Task: estimate the r2SCAN result for Bi1 In4 (P-3m1).
Answer: cell volume V (Z = 1) 139.7 Å³